When Co3PtNi3 (P63/m) is calculated with MACE-MPA-0 (machine-learned potential), the cell volume is 164.5 Å³ and the number of formula units Z is 2.
We ran WC on cubic cadmium telluride and found that its volume of the unit cell is 275.2 Å³ and its number of atoms in the cell is 8.
When η-AuSn4 (No. 68) is calculated with HSE06, the unit-cell volume is 507.3 Å³, the number of atoms in the cell is 20 and the volume per atom is 25.36 Å³.
We ran MACE-MPA-0 (machine-learned potential) on BaYLiSe3 (No. 11) and found that its cell volume (12 atoms) is 340.4 Å³.
When Ga5As3Sb2 (No. 160) is calculated with r2SCAN+D3(BJ)+SOC, the unit cell volume (hexagonal axes, 30 atoms) is 743.8 Å³.
When BiSbAs2 (No. 6) is calculated with r2SCAN+rVV10, the unit cell volume (Z = 1) is 108.4 Å³.
When YScAu2Ga2 (No. 164) is calculated with r2SCAN+SOC, the unit-cell volume is 116.8 Å³ and the number of formula units Z is 1.
When LiAlNb2TeSe3Cl3 (No. 146) is calculated with optB86b-vdW, the cell volume (hexagonal axes) is 1679 Å³ and the number of atoms in the cell is 66.
When Ti3PdC (C2/m) is calculated with r2SCAN, the unit cell volume (20 atoms) is 281.8 Å³ and the volume per atom is 14.09 Å³.
We ran PBEsol on MgAl2ZrO6 (No. 164) and found that its conventional cell volume (Z = 1) is 105.7 Å³.
We ran PBEsol on Ag3Zn (I4/mmm) and found that its cell volume V (8 atoms) is 127.8 Å³.
When VNi7As2 (I4/mmm) is calculated with r2SCAN, the volume of the conventional unit cell (Z = 2) is 246.0 Å³.
When SrTe (R3m) is calculated with vdW-DF-cx, the unit cell volume (hexagonal axes) is 441.9 Å³ and the number of formula units Z is 6.
When CoNi2Al3 (No. 123) is calculated with MEAM (force field) (remark: doubtful: it relaxed to a cell whose proportions differ from the given one's by over 8%), the unit-cell volume (6 atoms) is 71.25 Å³ and the volume per atom is 11.88 Å³.
We ran r2SCAN on Ti3GeO8 (No. 115) and found that its unit cell volume (Z = 1) is 280.4 Å³.
When CaFeCmO4 (Cmc21) is calculated with r2SCAN+U, the cell volume is 357.0 Å³, the number of atoms in the cell is 28 and the volume per atom is 12.75 Å³.
When Y2Pd5Si2 (No. 123) is calculated with SevenNet-l3i5 (machine-learned potential), the unit cell volume is 158.8 Å³ and the number of formula units Z is 1.
When LiLaYC3O9F (P3m1) is calculated with SevenNet-l3i5 (machine-learned potential), the cell volume (16 atoms) is 183.4 Å³ and the volume per atom is 11.46 Å³.
When MgMnTeO6 (No. 149) is calculated with r2SCAN (remark: not the ground state), the unit cell volume is 96.40 Å³ and the number of atoms in the cell is 9.
When FeCoPdNi (No. 10) is calculated with WC, the volume of the conventional unit cell (Z = 1) is 47.55 Å³.
We ran r2SCAN on LaCo4Ge4 (I4/m) and found that its cell volume is 280.8 Å³, its number of atoms in the cell is 18 and its volume per atom is 15.60 Å³.
When WTiSi3C5 (P3m1) is calculated with PET-OMat-S (machine-learned potential), the unit cell volume (Z = 1) is 115.6 Å³.
When h-boron nitride (No. 194) is calculated with rev-vdW-DF2, the unit cell volume (4 atoms) is 35.85 Å³.
We ran MACE-MPA-0 (machine-learned potential) on inverse spinel magnesium orthostannate (No. 74) and found that its conventional cell volume is 335.0 Å³ and its number of formula units Z is 4.